Calculated properties

Task: estimate the DFT-PBEsol result for selenium at the antimony position (6-fold site) in indium antimonide-IV [#63] (site fraction 1/12).
Answer: unit-cell edge length a 6.017 Å, b lattice parameter 6.134 Å, lattice parameter c 17.65 Å, ⟨d⟩ from the doped site to its 6 NNs 2.980 Å and volumetric strain based on volume per atom -0.323 %

Q: What does DFT (LDA) give for the (001) surface of Sc2TiMnSi2 [P-4m2] (7.0 Å film)?
A: The magnetic moment per atom is 0.2 Bohr magnetons per atom.